Calculations on BePbZn2S4 (space group I-42m) with HSE06 yield a unit cell volume of 336.3 Å³ and a number of atoms in the cell of 16.